r2SCAN meta-GGA run on Na2CaV4O12 (space group P4/nbm, tetragonal) finished: 298 K rms displacement ⟨u_c²⟩^(1/2) of sodium atoms = 0.125 Å, rms displacement of Na perpendicular to c at 298 K = 0.132 Å, 298 K rms displacement ⟨u_c²⟩^(1/2) of calcium atoms = 0.095 Å, rms displacement of Ca perpendicular to c at 298 K = 0.089 Å, 298 K rms displacement ⟨u_c²⟩^(1/2) of vanadium atoms = 0.088 Å, rms displacement of V perpendicular to c at 298 K = 0.083 Å
r2SCAN meta-GGA run on LiCaVO4 (space group Cmcm, orthorhombic) finished: root-mean-square displacement of lithium atoms along a at 298 K = 0.153 Å, rms displacement of Li along the b axis at 298 K = 0.110 Å, 298 K rms displacement ⟨u_c²⟩^(1/2) of lithium atoms = 0.126 Å, root-mean-square displacement of calcium atoms along a at 298 K = 0.092 Å, rms displacement of Ca along the b axis at 298 K = 0.094 Å, 298 K rms displacement ⟨u_c²⟩^(1/2) of calcium atoms = 0.077 Å
r2SCAN meta-GGA run on AgMgZnF6 (space group C2/c, monoclinic) finished: root-mean-square displacement of zinc atoms along a at 298 K = 0.089 Å, rms displacement of Zn along the b axis at 298 K = 0.089 Å, 298 K rms displacement ⟨u_c²⟩^(1/2) of zinc atoms = 0.112 Å, root-mean-square displacement of fluorine atoms along a at 298 K = 0.110 Å, rms displacement of F along the b axis at 298 K = 0.112 Å, 298 K rms displacement ⟨u_c²⟩^(1/2) of fluorine atoms = 0.121 Å
r2SCAN meta-GGA run on Sr2PdPtO6 (space group R-3) finished: 298 K rms displacement ⟨u_c²⟩^(1/2) of strontium atoms = 0.086 Å, rms displacement of Sr perpendicular to c at 298 K = 0.080 Å, 298 K rms displacement ⟨u_c²⟩^(1/2) of palladium atoms = 0.056 Å, rms displacement of Pd perpendicular to c at 298 K = 0.056 Å, 298 K rms displacement ⟨u_c²⟩^(1/2) of platinum atoms = 0.055 Å, rms displacement of Pt perpendicular to c at 298 K = 0.055 Å
r2SCAN meta-GGA run on CaNb2O4 (space group Pbcm, orthorhombic) finished: root-mean-square displacement of calcium atoms along a at 298 K = 0.076 Å, rms displacement of Ca along the b axis at 298 K = 0.060 Å, 298 K rms displacement ⟨u_c²⟩^(1/2) of calcium atoms = 0.081 Å, root-mean-square displacement of niobium atoms along a at 298 K = 0.044 Å, rms displacement of Nb along the b axis at 298 K = 0.052 Å, 298 K rms displacement ⟨u_c²⟩^(1/2) of niobium atoms = 0.046 Å
r2SCAN meta-GGA run on monoclinic yttrium(III) oxide finished: root-mean-square displacement of yttrium atoms along a at 298 K = 0.073 Å, rms displacement of Y along the b axis at 298 K = 0.063 Å, 298 K rms displacement ⟨u_c²⟩^(1/2) of yttrium atoms = 0.069 Å, root-mean-square displacement of oxygen atoms along a at 298 K = 0.089 Å, rms displacement of O along the b axis at 298 K = 0.078 Å, 298 K rms displacement ⟨u_c²⟩^(1/2) of oxygen atoms = 0.081 Å
r2SCAN+U run on nickel orthoarsenate (Ni3(AsO4)2) (space group Cmce, orthorhombic) finished: root-mean-square displacement of oxygen atoms along a at 298 K = 0.074 Å, rms displacement of O along the b axis at 298 K = 0.076 Å, 298 K rms displacement ⟨u_c²⟩^(1/2) of oxygen atoms = 0.075 Å
r2SCAN+rVV10 run on HgZn3Te4 (space group Pmn21) finished: root-mean-square displacement of mercury atoms along a at 298 K = 0.156 Å, rms displacement of Hg along the b axis at 298 K = 0.161 Å, 298 K rms displacement ⟨u_c²⟩^(1/2) of mercury atoms = 0.154 Å, root-mean-square displacement of zinc atoms along a at 298 K = 0.131 Å, rms displacement of Zn along the b axis at 298 K = 0.131 Å, 298 K rms displacement ⟨u_c²⟩^(1/2) of zinc atoms = 0.129 Å
r2SCAN meta-GGA run on Sr2ZnO3 (space group C2/c, monoclinic) finished: root-mean-square displacement of strontium atoms along a at 298 K = 0.102 Å, rms displacement of Sr along the b axis at 298 K = 0.076 Å, 298 K rms displacement ⟨u_c²⟩^(1/2) of strontium atoms = 0.080 Å, root-mean-square displacement of zinc atoms along a at 298 K = 0.085 Å, rms displacement of Zn along the b axis at 298 K = 0.073 Å, 298 K rms displacement ⟨u_c²⟩^(1/2) of zinc atoms = 0.076 Å
r2SCAN meta-GGA run on SrCF (space group C2/m) finished: root-mean-square displacement of fluorine atoms along a at 298 K = 0.114 Å, rms displacement of F along the b axis at 298 K = 0.113 Å, 298 K rms displacement ⟨u_c²⟩^(1/2) of fluorine atoms = 0.111 Å
r2SCAN+rVV10 run on C4H12N2NiO6S2 (space group P21/c, monoclinic) finished: root-mean-square displacement of nitrogen atoms along a at 298 K = 0.124 Å, rms displacement of N along the b axis at 298 K = 0.119 Å, 298 K rms displacement ⟨u_c²⟩^(1/2) of nitrogen atoms = 0.122 Å, root-mean-square displacement of hydrogen atoms along a at 298 K = 0.190 Å, rms displacement of H along the b axis at 298 K = 0.186 Å, 298 K rms displacement ⟨u_c²⟩^(1/2) of hydrogen atoms = 0.192 Å
r2SCAN meta-GGA run on YBiO4 (space group C2/c, monoclinic) finished: root-mean-square displacement of oxygen atoms along a at 298 K = 0.084 Å, rms displacement of O along the b axis at 298 K = 0.081 Å, 298 K rms displacement ⟨u_c²⟩^(1/2) of oxygen atoms = 0.088 Å
r2SCAN meta-GGA run on Ca3RuO6 (space group P21/c) finished: root-mean-square displacement of calcium atoms along a at 298 K = 0.090 Å, rms displacement of Ca along the b axis at 298 K = 0.081 Å, 298 K rms displacement ⟨u_c²⟩^(1/2) of calcium atoms = 0.093 Å, root-mean-square displacement of ruthenium atoms along a at 298 K = 0.062 Å, rms displacement of Ru along the b axis at 298 K = 0.059 Å, 298 K rms displacement ⟨u_c²⟩^(1/2) of ruthenium atoms = 0.062 Å
r2SCAN+U run on K2MnU3O11 (space group R-3c) finished: 298 K rms displacement ⟨u_c²⟩^(1/2) of oxygen atoms = 0.102 Å, rms displacement of O perpendicular to c at 298 K = 0.095 Å
r2SCAN meta-GGA run on KYSiS4 (space group P21, monoclinic) finished: root-mean-square displacement of silicon atoms along a at 298 K = 0.094 Å, rms displacement of Si along the b axis at 298 K = 0.100 Å, 298 K rms displacement ⟨u_c²⟩^(1/2) of silicon atoms = 0.108 Å, root-mean-square displacement of sulfur atoms along a at 298 K = 0.108 Å, rms displacement of S along the b axis at 298 K = 0.118 Å, 298 K rms displacement ⟨u_c²⟩^(1/2) of sulfur atoms = 0.117 Å
r2SCAN meta-GGA run on lanthanum aluminum oxide (LaAlO3) (space group Cmcm, orthorhombic) finished: root-mean-square displacement of oxygen atoms along a at 298 K = 0.089 Å, rms displacement of O along the b axis at 298 K = 0.088 Å, 298 K rms displacement ⟨u_c²⟩^(1/2) of oxygen atoms = 0.081 Å
r2SCAN meta-GGA run on YZrO3 (space group C2) finished: root-mean-square displacement of oxygen atoms along a at 298 K = 0.074 Å, rms displacement of O along the b axis at 298 K = 0.074 Å, 298 K rms displacement ⟨u_c²⟩^(1/2) of oxygen atoms = 0.075 Å
r2SCAN meta-GGA run on lanthanum yttrium sulfide (LaYS3) (space group P21/m, monoclinic) finished: root-mean-square displacement of lanthanum atoms along a at 298 K = 0.095 Å, rms displacement of La along the b axis at 298 K = 0.075 Å, 298 K rms displacement ⟨u_c²⟩^(1/2) of lanthanum atoms = 0.086 Å, root-mean-square displacement of yttrium atoms along a at 298 K = 0.087 Å, rms displacement of Y along the b axis at 298 K = 0.080 Å, 298 K rms displacement ⟨u_c²⟩^(1/2) of yttrium atoms = 0.089 Å
r2SCAN meta-GGA run on Nb2NiRuSn2 (space group I-42d) finished: 298 K rms displacement ⟨u_c²⟩^(1/2) of niobium atoms = 0.062 Å, rms displacement of Nb perpendicular to c at 298 K = 0.062 Å, 298 K rms displacement ⟨u_c²⟩^(1/2) of nickel atoms = 0.067 Å, rms displacement of Ni perpendicular to c at 298 K = 0.067 Å, 298 K rms displacement ⟨u_c²⟩^(1/2) of ruthenium atoms = 0.059 Å, rms displacement of Ru perpendicular to c at 298 K = 0.059 Å
r2SCAN meta-GGA run on wurtzite boron monophosphide (space group P63mc, hexagonal) finished: 298 K rms displacement ⟨u_c²⟩^(1/2) of boron atoms = 0.060 Å, rms displacement of B perpendicular to c at 298 K = 0.060 Å, 298 K rms displacement ⟨u_c²⟩^(1/2) of phosphorus atoms = 0.051 Å, rms displacement of P perpendicular to c at 298 K = 0.052 Å
r2SCAN+rVV10 run on KHg(CN)2I (space group Cmcm, orthorhombic) finished: root-mean-square displacement of potassium atoms along a at 298 K = 0.168 Å, rms displacement of K along the b axis at 298 K = 0.197 Å, 298 K rms displacement ⟨u_c²⟩^(1/2) of potassium atoms = 0.222 Å, root-mean-square displacement of mercury atoms along a at 298 K = 0.195 Å, rms displacement of Hg along the b axis at 298 K = 0.171 Å, 298 K rms displacement ⟨u_c²⟩^(1/2) of mercury atoms = 0.184 Å
r2SCAN meta-GGA run on CuCrSnS4 (space group Imma, orthorhombic) finished: root-mean-square displacement of tin atoms along a at 298 K = 0.088 Å, rms displacement of Sn along the b axis at 298 K = 0.076 Å, 298 K rms displacement ⟨u_c²⟩^(1/2) of tin atoms = 0.080 Å, root-mean-square displacement of sulfur atoms along a at 298 K = 0.079 Å, rms displacement of S along the b axis at 298 K = 0.080 Å, 298 K rms displacement ⟨u_c²⟩^(1/2) of sulfur atoms = 0.079 Å
r2SCAN meta-GGA run on MnGa2S4 (space group P-42m) finished: 298 K rms displacement ⟨u_c²⟩^(1/2) of manganese atoms = 0.095 Å, rms displacement of Mn perpendicular to c at 298 K = 0.115 Å, 298 K rms displacement ⟨u_c²⟩^(1/2) of gallium atoms = 0.106 Å, rms displacement of Ga perpendicular to c at 298 K = 0.095 Å, 298 K rms displacement ⟨u_c²⟩^(1/2) of sulfur atoms = 0.102 Å, rms displacement of S perpendicular to c at 298 K = 0.101 Å
r2SCAN meta-GGA run on BaCuTiS3 (space group Cmcm) finished: root-mean-square displacement of titanium atoms along a at 298 K = 0.089 Å, rms displacement of Ti along the b axis at 298 K = 0.092 Å, 298 K rms displacement ⟨u_c²⟩^(1/2) of titanium atoms = 0.088 Å, root-mean-square displacement of sulfur atoms along a at 298 K = 0.085 Å, rms displacement of S along the b axis at 298 K = 0.087 Å, 298 K rms displacement ⟨u_c²⟩^(1/2) of sulfur atoms = 0.081 Å
r2SCAN meta-GGA run on Ag4TeS5 (space group I4/m, tetragonal) finished: 298 K rms displacement ⟨u_c²⟩^(1/2) of silver atoms = 0.118 Å, rms displacement of Ag perpendicular to c at 298 K = 0.123 Å, 298 K rms displacement ⟨u_c²⟩^(1/2) of tellurium atoms = 0.079 Å, rms displacement of Te perpendicular to c at 298 K = 0.104 Å, 298 K rms displacement ⟨u_c²⟩^(1/2) of sulfur atoms = 0.137 Å, rms displacement of S perpendicular to c at 298 K = 0.134 Å
r2SCAN meta-GGA run on monoclinic dibarium magnesium disilicate finished: root-mean-square displacement of barium atoms along a at 298 K = 0.088 Å, rms displacement of Ba along the b axis at 298 K = 0.084 Å, 298 K rms displacement ⟨u_c²⟩^(1/2) of barium atoms = 0.088 Å, root-mean-square displacement of magnesium atoms along a at 298 K = 0.081 Å, rms displacement of Mg along the b axis at 298 K = 0.087 Å, 298 K rms displacement ⟨u_c²⟩^(1/2) of magnesium atoms = 0.077 Å
r2SCAN+rVV10 run on Ba3OTe2 (space group Pnma) finished: root-mean-square displacement of tellurium atoms along a at 298 K = 0.122 Å, rms displacement of Te along the b axis at 298 K = 0.111 Å, 298 K rms displacement ⟨u_c²⟩^(1/2) of tellurium atoms = 0.116 Å
r2SCAN meta-GGA run on BaAl4As2O12 (space group I4/m, tetragonal) finished: 298 K rms displacement ⟨u_c²⟩^(1/2) of barium atoms = 0.092 Å, rms displacement of Ba perpendicular to c at 298 K = 0.079 Å, 298 K rms displacement ⟨u_c²⟩^(1/2) of aluminum atoms = 0.052 Å, rms displacement of Al perpendicular to c at 298 K = 0.059 Å, 298 K rms displacement ⟨u_c²⟩^(1/2) of arsenic atoms = 0.044 Å, rms displacement of As perpendicular to c at 298 K = 0.051 Å
r2SCAN+rVV10 run on Ba5Bi3O (space group I4/mcm, tetragonal) finished: 298 K rms displacement ⟨u_c²⟩^(1/2) of barium atoms = 0.138 Å, rms displacement of Ba perpendicular to c at 298 K = 0.122 Å, 298 K rms displacement ⟨u_c²⟩^(1/2) of bismuth atoms = 0.122 Å, rms displacement of Bi perpendicular to c at 298 K = 0.113 Å, 298 K rms displacement ⟨u_c²⟩^(1/2) of oxygen atoms = 0.106 Å, rms displacement of O perpendicular to c at 298 K = 0.123 Å
r2SCAN+U run on Mg14CoMnO16 (space group P4/mmm, tetragonal) finished: 298 K rms displacement ⟨u_c²⟩^(1/2) of oxygen atoms = 0.064 Å, rms displacement of O perpendicular to c at 298 K = 0.064 Å
r2SCAN+U run on La3YFe4O12 (space group Pm, monoclinic) finished: root-mean-square displacement of lanthanum atoms along a at 298 K = 0.071 Å, rms displacement of La along the b axis at 298 K = 0.069 Å, 298 K rms displacement ⟨u_c²⟩^(1/2) of lanthanum atoms = 0.073 Å, root-mean-square displacement of yttrium atoms along a at 298 K = 0.074 Å, rms displacement of Y along the b axis at 298 K = 0.081 Å, 298 K rms displacement ⟨u_c²⟩^(1/2) of yttrium atoms = 0.070 Å
r2SCAN+rVV10 run on Na3InCl6 (space group P-31c) finished: 298 K rms displacement ⟨u_c²⟩^(1/2) of sodium atoms = 0.172 Å, rms displacement of Na perpendicular to c at 298 K = 0.164 Å, 298 K rms displacement ⟨u_c²⟩^(1/2) of indium atoms = 0.135 Å, rms displacement of In perpendicular to c at 298 K = 0.138 Å, 298 K rms displacement ⟨u_c²⟩^(1/2) of chlorine atoms = 0.162 Å, rms displacement of Cl perpendicular to c at 298 K = 0.162 Å